{"compound": "BiCa2Ba2SbO", "space_group": "I4mm, tetragonal", "method": "HSE", "computed bandgap energy [eV]": 0.89}